Computed values

r²SCAN predicts that SrAu2Zn9 (I41/amd) has a CIELAB lightness L* of 85, a color coordinate a* of 0.00, a b* value of 0.00 and a colour coordinate C* (CIELAB) of 0.00.

r²SCAN gives tetragonal Nb<sub>2</sub>MoSn (P4<sub>2</sub>/mmc) an unsigned quadrupole coupling constant (QCC) of Mo of 0.841 MHz, a max. NQR freq. (Mo) of 0.252 MHz, a V<sub>zz</sub>(Sn) of -3.09 ×10²¹ V/m² and an EFG asymmetry parameter η at the Sn site of 0.51.

r2SCAN+rVV10 predicts that the molybdenum ditelluride (001) [P2<sub>1</sub>/m]/AgScO<sub>2</sub>(0001) [R-3m] interface (remark: this method failed a lab check: work of separation) has a W<sub>sep</sub> of 1.14 J m-2.

r²SCAN predicts that trigonal ZnGeTeO<sub>6</sub> (P321) (temperature: 300) has a c-axis κ<sub>lat</sub> at 300 K from first-principles Boltzmann transport (r²SCAN) of 6.69 W/(m·K).